{"formula": "TaRh₂", "sg": "Pnma", "case": "Rh_Ta + Ta_Rh antisite pair, charge: 0", "xc": "DFT-r2SCAN", "energy cost of swapping two nearby atoms [eV]": 2.35}
{"formula": "6H-silicon carbide", "sg": "P6₃mc", "case": "C_Si + Si_C antisite pair, charge: 0", "xc": "DFT-r2SCAN", "energy cost of swapping two nearby atoms [eV]": 6.03}
{"formula": "CrB-type ScGa", "case": "Ga_Sc + Sc_Ga antisite pair, charge: 0", "xc": "DFT-r2SCAN", "energy cost of swapping two nearby atoms [eV]": 4.28}
{"formula": "CaPd₂Ag₁₀", "sg": "Fmmm", "case": "Ag_Pd + Pd_Ag antisite pair, charge: 0", "xc": "DFT-r2SCAN", "energy cost of swapping two nearby atoms [eV]": -0.08}